Formula & Space group & System & Method & Remark & Result \\
\hline
ScPtCu2 & I4/mmm & - & r2SCAN & - & partial DOS of Sc 3d states at E_F per eV and Sc atom 0.46; partial DOS of Pt 5d states at E_F per eV and Pt atom 0.13; partial DOS of Cu 3d states at E_F per eV and Cu atom 0.092 \\
Tl2SnTe & I-42d & - & GAM & - & lowest ω_opt(Γ) (< 0 if imaginary) 16.51 cm⁻¹ \\
tetragonal Al₂SeSi & I4̄2d & - & r2SCAN with spin–orbit coupling & - & spin splitting ΔE_VB 8 meV; spin splitting of the conduction band 0.00 meV \\
monoclinic hafnium oxide & - & Mg atom occupying a Hf lattice site, in the growth that favours it most & r2SCAN with HSE06 band edges & further charges may be stable & energy of defect formation with the Fermi level at the gap centre 0.05 eV \\
orthorhombic CdMg₃O₄ & Pmn2₁ & - & r2SCAN & - & elastic tensor component C44 44.7 GPa; elastic tensor component C55 45.6 GPa; elastic tensor component C66 39.9 GPa \\
Ra2CdB6O12 & R-3 & - & r2SCAN & - & mean Bader atomic volume of radium 27.5 Å3; mean Bader atomic volume of cadmium 14.4 Å3; mean Bader atomic volume of boron 1.6 Å3; mean Bader atomic volume of oxygen 15.5 Å3 \\
tetragonal GeRu₂Sn & P4/mmm & - & r2SCAN & - & reflection dip wavelength λ_dip 420 nm; reflectance at the dip minimum 45 % \\
hexagonal CuIn₃Mg₃Pd₂ & P6̄2m & - & r2SCAN & - & shear elastic modulus 34.8 GPa; E 91.6 GPa; Poisson's ratio ν 0.32; mass density 7.01 g cm⁻³; bulk modulus B 81.3 GPa; A^U 0.26 \\
hexagonal CuNi₃Y₂ & P6₃/mmc & - & r2SCAN & - & density of electronic states at ε_F 0.47 per eV per atom \\
orthorhombic LaSe₅SnY & Pmc2₁ & no spin & r2SCAN+rVV10 & - & E_f -1.59 eV atom⁻¹ \\
tetragonal CaIn₆Pt & P4/mmm & - & r2SCAN & - & Ca-site V_zz 1.50 ×10²¹ V/m²; asymmetry parameter of the electric field gradient at Ca 0.00; Ca quadrupolar coupling magnitude 1.48 MHz; highest Ca NQR frequency 0.317 MHz \\
orthorhombic Ag₆Au₅Zn & Immm & - & r2SCAN & - & Drude plasma energy ħΩ_p 7.72 eV; √⟨v_F²⟩ 12.3 ×10⁵ m/s; electrical resistivity times electron MFP 10.5 ×10⁻¹⁶ Ω m²; lowest free-carrier plasma energy 7.32 eV; maximum plasma energy ħω_p 8.18 eV; best-axis ρλ 9.60 ×10⁻¹⁶ Ω m² \\
orthorhombic BGa₂N₃ & Imm2 & - & r2SCAN & without LO-TO splitting & highest Γ-point phonon frequency 904 cm⁻¹ \\
hexagonal PPd₆Zn₂ & P6̄2m & - & r2SCAN & metallic, and in good metals electrons carry most of the heat & bulk modulus divided by modulus of rigidity 6.13; longitudinal elastic wave velocity (v_l) 4.33 km/s; shear wave velocity 1.59 km/s; average sound velocity 1.80 km/s; θ_D 220 K; minimum phonon thermal conductivity 0.70 W/(m·K) \\
rhombohedral CrO₂Sn & R3̄m & - & r2SCAN+U & - & absolute value of the spin moment μ_S at the Cr site (SOC included) 2.51 μ_B; net μ_spin (SOC) 2.98 μB per formula unit \\
monoclinic AgGeO₅Ta & C2/c & - & MACE-MPA-0 (machine-learned potential) & - & average volume per atom 13.8 Å³ per atom \\
orthorhombic FeIn₄Y & Cmcm & - & r2SCAN & - & 5p orbital population per In atom (occupied states) 2.1; occupied In 5p band center relative to the Fermi level -3.28 eV \\
orthorhombic In₄SeTe₃ & Pmn2₁ & - & r2SCAN+rVV10 & - & dE_g/dP -1120 meV/GPa; calculated bandgap volume deformation potential α_V 9.41 eV; calculated a_V (lowest direct gap) 10.4 eV; bulk modulus B 8.4 GPa \\
monoclinic Bi₂CrNa₃Se₆ & C2/m & - & r2SCAN with spin–orbit coupling & - & Cr orbital moment for magnetization along [1 0 0.05] -0.006 μ_B; orbital magnetic moment of chromium with spins along the b axis -0.007 μ_B \\
triclinic Br₈Fe₂RbSr & P1 & - & r2SCAN+U+rVV10 & - & 4p orbital population per Rb atom (occupied states) 6.0; occupied Rb 4p band centre relative to the VBM -9.95 eV; 3d orbital population per Fe atom (occupied states) 6.1; occupied Fe 3d band centre relative to the VBM -5.02 eV; 4p orbital population per Br atom (occupied states) 5.6; occupied Br 4p band centre relative to the VBM -2.31 eV \\
triclinic BeH₃Li & P1̄ & - & r2SCAN shifted to the HSE06 gap & - & long-wavelength refractive index 1.74; ε_∞ 3.02; index of refraction at 589 nm 1.77; Δn (long-wavelength limit) 0.031; refractive-index anisotropy at 589 nm 0.035; V_d 32 \\
BiPO4 & P21/m & Fe on Bi's site, in the growth that favours it most & r2SCAN with HSE06 band edges & - & energy of defect formation with the Fermi level at the gap centre 1.55 eV \\
tetragonal CaMnSb₂ & P4/nmm & - & r2SCAN+rVV10 & In frozen waves, with the same functional and other k-points, the mode nearest to the one at 125i cm⁻¹ lies at 73i, so that frequency is doubtful & % change in a per 1% change in cell volume 0.24; percent change in lattice parameter c per 1% change in volume 0.53 \\
elpasolite Rb2NaAlF6 & Fm-3m & - & G0W0 from r2SCAN (with r2SCAN's spin-orbit coupling added) & - & calculated spin-orbit-corrected G0W0 minimum direct gap 12.21 eV; lowest direct bandgap relative to the fundamental bandgap (one-shot GW with spin-orbit interaction) 0.00 eV \\